Formula, Symmetry, System, Functional, Remark, ΔE_sub [eV]
AgKCO3, No. 73, "Si_C center, site fraction 1/4", DFT-HSE06, -, -1.9
HfPt2NiSi4, Pm, "Au substituting for Pt (9-fold site), 1 in 8", DFT-HSE06, -, 1.8
Ti, P6/mmm, "Pt substituting for Ti (14-fold site), 1 in 36", MACE-MPA-0 (machine-learned potential), -, -1.6
A15 Mo3Pt, Pm-3n, "Zn substituting for Pt, 1 in 8", DFT-r2SCAN, -, 0.4
Mg2MnO3, C2/m, "Ca substituting for Mg, 1 in 8", AM05, doubtful: it includes the strain energy of another functional's geometry, -0.1
GaMgBa, No. 129, "Ca_Mg center, site fraction 1/8", PET-OMat-S (machine-learned potential), -, 0.2
ZnRh9Mg2, No. 123, "Ru_Rh center (site 1 of 4), site fraction 1/36", PET-MAD-S 1.6 (machine-learned potential), -, 0.5
Sc4Y3N7, No. 44, "C_N center (site 3 of 7), site fraction 1/14", TM, doubtful: it includes the strain energy of another functional's geometry, 3.8
AlSb, F-43m, "Nb substituting for Al, 1 in 16", r²SCAN+rVV10, -, 2.2
TaLi7O6, No. 146, "As_Li center (site 1 of 3), site fraction 1/14", DFT-HSE06, doubtful: it includes the strain energy of another functional's geometry, 6.0
HgSn2Se3, No. 15, "Te_Se center (4-fold site), site fraction 1/12", WC, doubtful: it includes the strain energy of another functional's geometry, 0.3
Cs2KInCl6, Fm-3m, "Hg substituting for In, 1 in 4", r²SCAN+rVV10, -, 4.3
AuYCaGe, No. 216, "Si_Ge center, site fraction 1/8", optB88-vdW, doubtful: it includes the strain energy of another functional's geometry, 0.5
Zn2Pt3Ti2, No. 166, "Al_Zn center, site fraction 1/8", PET-MAD-S 1.6 (machine-learned potential), -, -0.6
In3Pt2, No. 164, "Li_In center (11-fold site), site fraction 1/18", PET-OMat-S (machine-learned potential), -, -0.6
Ba2OFAt, No. 12, "K_Ba center (5-fold site), site fraction 1/12", DFT-HSE06, doubtful: it includes the strain energy of another functional's geometry, 4.2
AlTi2C MAX phase, No. 194, "Sc_Ti center, site fraction 1/16", DFT-HSE06, doubtful: it includes the strain energy of another functional's geometry, 0.8
famatinite (Cu3SbS4), -, "Ga_Cu center (site 2 of 2), site fraction 1/12", DFT-PBEsol, -, -0.3
chalcopyrite InAgS2, -, "substitutional vanadium on the In site, site fraction 1/10", DFT-r2SCAN, -, -0.5
GaTa2C MAX phase, -, "Al_Ta center, site fraction 1/16", MACE-MPA-0 (machine-learned potential), -, 1.9
pyrite-type GeN2, No. 205, "F_N center, site fraction 1/16", DFT-PBEsol, -, -0.8
Al4Au8Ca, No. 12, "In_Al center, site fraction 1/8", MS1, doubtful: it includes the strain energy of another functional's geometry, 1.1
In2PSb, No. 6, "Cd_In center (site 4 of 6), site fraction 1/12", DFT-r2SCAN, doubtful, 0.6
AlFeGe, No. 107, "Sb_Ge center, site fraction 1/9", DFT-PBEsol, -, 1.4
rock salt InP, No. 225, "Ge_P center, site fraction 1/16", DFT-r2SCAN, -, 0.9
Sc3InN4, Cmmm, "Y substituting for Sc (site 3 of 3), 1 in 12", DFT-HSE06, doubtful: it includes the strain energy of another functional's geometry, 0.8
Bi2VZr3Hf3, No. 157, "Ta_Zr center, site fraction 1/9", DFT-HSE06, -, 1.3
Ir2NiGa, Fm-3m, "Co substituting for Ir, 1 in 16", DFT-r2SCAN, -, 0.0
Ga2AuMg2, No. 12, "Cu_Au center, site fraction 1/6", DFT-r2SCAN, -, 0.9
CrInCuS4, No. 74, "Ag_Cu center, site fraction 1/4", MACE-MPA-0 (machine-learned potential), -, 0.5
TiScSi, No. 129, "Ta_Ti center, site fraction 1/8", SevenNet-l3i5 (machine-learned potential), -, 0.3
Mo4WN5, No. 187, "P_N center (site 3 of 3), site fraction 1/20", optPBE-vdW, doubtful: it includes the strain energy of another functional's geometry, 1.3